Simulation summary

cesium europium manganese oxide (CsEuMnO3) (space group Cmcm, No. 63) was studied in r²SCAN+U shifted to the HSE06 gap, where its refractive index at long wavelengths equals 2.14, its electronic permittivity equals 4.59, its birefringence at long wavelengths equals 0.600, its birefringence at 589 nm equals 1.453, its onset of direct absorption at 1 per μm equals 1.66 eV and its theoretical onset above band gap equals 0.01 eV.
Ga6SnTe10 (space group C2) was studied in r²SCAN+rVV10 shifted to the HSE06 gap, where its refractive index at long wavelengths equals 3.16, its electronic permittivity equals 10.0, its refractive index at 589 nm equals 3.75, its birefringence at long wavelengths equals 0.087, its birefringence at 589 nm equals 0.212 and its onset of direct absorption at 1 per μm equals 1.54 eV.
Within r²SCAN+rVV10 shifted to the HSE06 gap, sodium mercury technetium oxide (NaHg2TcO4) (space group I-4m2, No. 119) is found to have a refractive index at long wavelengths of 2.10, an electronic permittivity of 4.41, a refractive index at 589 nm of 2.28, a birefringence at long wavelengths of 0.034, a birefringence at 589 nm of 0.090 and an onset of direct absorption at 1 per μm of 2.29 eV.
Within r²SCAN+rVV10 shifted to the HSE06 gap, thallium lead yttrium chloride (TlPb2YCl8) (space group P2/m, No. 10) is found to have a refractive index at long wavelengths of 1.92, an electronic permittivity of 3.69, a refractive index at 589 nm of 1.98, a birefringence at long wavelengths of 0.061, a birefringence at 589 nm of 0.065 and a Abbe number of 23.
Within r²SCAN shifted to the HSE06 gap, cesium hexafluorobromate (CsBrF6) (space group R-3, No. 148) is found to have a refractive index at long wavelengths of 1.70, an electronic permittivity of 2.88, a refractive index at 589 nm of 1.74, a birefringence at long wavelengths of 0.006, a birefringence at 589 nm of 0.004 and a Abbe number of 24.
Within r²SCAN+rVV10 shifted to the HSE06 gap, potassium neodymium samarium sulfide (K3NdSm2S6) (space group C2/m, No. 12) is found to have a refractive index at long wavelengths of 2.17, an electronic permittivity of 4.71, a refractive index at 589 nm of 2.28, a birefringence at long wavelengths of 0.116, a birefringence at 589 nm of 0.147 and a Abbe number of 14.
Within r²SCAN+rVV10 shifted to the HSE06 gap, Hf3TiSe8 (space group R-3m) is found to have a refractive index at long wavelengths of 3.35, an electronic permittivity of 11.2, a refractive index at 589 nm of 4.45, a birefringence at long wavelengths of 0.817, a birefringence at 589 nm of 1.455 and an onset of direct absorption at 1 per μm of 0.78 eV.
MgCo4(P2O7)4 (space group P1) was studied in r²SCAN+U shifted to the HSE06 gap, where its refractive index at long wavelengths equals 2.30, its electronic permittivity equals 5.28, its refractive index at 589 nm equals 1.76, its birefringence at long wavelengths equals 0.755, its birefringence at 589 nm equals 0.578 and its onset of direct absorption at 1 per μm equals 0.97 eV.
Within r²SCAN+rVV10 shifted to the HSE06 gap, Sr3AsN (space group Pnma, No. 62) is found to have a refractive index at long wavelengths of 2.58, an electronic permittivity of 6.63, a refractive index at 589 nm of 2.91, a birefringence at long wavelengths of 0.029, a birefringence at 589 nm of 0.056 and an onset of direct absorption at 1 per μm of 1.76 eV.
C12H14N2O6P2Zn (space group P-1, No. 2) was studied in r²SCAN+rVV10 shifted to the HSE06 gap, where its refractive index at long wavelengths equals 1.76, its electronic permittivity equals 3.09, its refractive index at 589 nm equals 1.80, its birefringence at long wavelengths equals 0.343, its birefringence at 589 nm equals 0.404 and its Abbe number equals 22.
Within r²SCAN+rVV10 shifted to the HSE06 gap, rubidium plutonium tin sulfide (RbPuSnS3) (space group P2_1/m, No. 11) is found to have a refractive index at long wavelengths of 2.38, an electronic permittivity of 5.68, a refractive index at 589 nm of 2.62, a birefringence at long wavelengths of 0.375, a birefringence at 589 nm of 0.559 and an onset of direct absorption at 1 per μm of 1.77 eV.
CaZn2O10P2 (space group Pbcn, No. 60) was studied in r²SCAN shifted to the HSE06 gap, where its refractive index at long wavelengths equals 1.58, its electronic permittivity equals 2.50, its refractive index at 589 nm equals 1.60, its birefringence at long wavelengths equals 0.018, its birefringence at 589 nm equals 0.021 and its Abbe number equals 47.
Within r²SCAN shifted to the HSE06 gap, K2Ge(OH)6 (space group R-3) is found to have a refractive index at long wavelengths of 1.58, an electronic permittivity of 2.51, a refractive index at 589 nm of 1.60, a birefringence at long wavelengths of 0.008, a birefringence at 589 nm of 0.008 and a Abbe number of 70.
Within r²SCAN shifted to the HSE06 gap, Sr4Nb2O9 (space group P-1) is found to have a refractive index at long wavelengths of 2.02, an electronic permittivity of 4.07, a refractive index at 589 nm of 2.07, a birefringence at long wavelengths of 0.036, a birefringence at 589 nm of 0.038 and a Abbe number of 27.
cobalt(III) phosphate (CoPO4) (space group Cmcm, No. 63) was studied in r²SCAN+U shifted to the HSE06 gap, where its refractive index at long wavelengths equals 2.08, its electronic permittivity equals 4.31, its refractive index at 589 nm equals 2.28, its birefringence at long wavelengths equals 0.404, its birefringence at 589 nm equals 0.614 and its onset of direct absorption at 1 per μm equals 2.78 eV.
Within r²SCAN+U shifted to the HSE06 gap, CaMg6MnO8 (space group P4/mmm) is found to have a refractive index at long wavelengths of 1.78, an electronic permittivity of 3.17, a refractive index at 589 nm of 1.81, a birefringence at long wavelengths of 0.013, a birefringence at 589 nm of 0.015 and a Abbe number of 46.